Computed values

BaTiF6(01-12)/CaMgC2O6(10-14) interface | r2SCAN+rVV10 | work of separation 0.694 J/m² | shortest distance across 2.13 Å | interface dipole -0.392 eV
Cu2SnTe3 [Cm, No. 8], magnesium-for-tin substitution (Mg_Sn), on 1 of 5 sublattice sites | DFT (r2SCAN) | lattice constant a 7.476 Å | lattice constant b 12.98 Å | lattice constant c 4.297 Å | mean distance from the doped site to its 4 nearest neighbours 2.777 Å | change in volume per atom -1.013 %
Cs2TlMoCl6 [Fm-3m, No. 225] | r2SCAN+U+rVV10 | sizes of spin moments (with spin-orbit coupling, Mo) 2.14 μB
MgLaScCd [F-43m], +1% uniaxial strain along [100] | DFT (r2SCAN) | volume 27 Å³/atom
KAg3HgC6N6 [P312, No. 149] | WC (remark: doubtful: it includes the strain energy of another functional's geometry) | formation energy 0.4 eV/atom
PtU2S4 [Fdd2, No. 43] | DFT (r2SCAN) | band centre from the valence band top (filled shells, S 3p) -3.54 eV
Ti3V3Sb2 [Pmm2, No. 25] | DFT (r2SCAN) | density 6.78 g/cm³
ordered Ba0.5Ca0.5O2 [P-1, No. 2], (001) surface plane, top layer half a layer of O, then Ba, from the bulk band edges | hybrid DFT (HSE06) | surface ionization energy 4.2 eV